Q: What does r2SCAN+rVV10 give for Bi2O5Te (Cmc21)?
A: The formation enthalpy is -1.30 eV atom⁻¹.

Task: estimate the r²SCAN result for C2NbTa (P4/mmm).
Answer: formation enthalpy -0.72 eV atom⁻¹